DFT results

We ran HSE12s on Ba3In2O5Se [P4/mmm, tetragonal] and found that its average volume per atom is 19 Å^3/atom.
When FeGeRuTi [F-43m, cubic] is calculated with GGA-PBEsol, the average volume per atom is 13 Å^3/atom.
We ran HSE06+D3 on As2F2O6Zr [P-3m1, trigonal] (at 4 GPa) and found that its average volume per atom is 13 Å^3/atom.
We ran r2SCAN+rVV10 on Li2Se2Zn [P-4m2, tetragonal] and found that its average volume per atom is 19 Å^3/atom.